DFT results

compound & symmetry & theory & frequency of the lowest Γ-point optical mode (negative values denote imaginary frequencies) [cm⁻¹] & directionally averaged linear coefficient of thermal expansion (CTE) at 300 K [10⁻⁶/K] & macroscopic Grüneisen parameter at 300 K & C$_p$ at 300 K [J/(mol K)] & entropy (298.15 K) [J/(mol K)] \\
\hline
VAlB & Cmcm & PET-OMAD-S (machine-learned potential) & 246.8 & 6.770 & 1.318 & 54.36 & 42.24 \\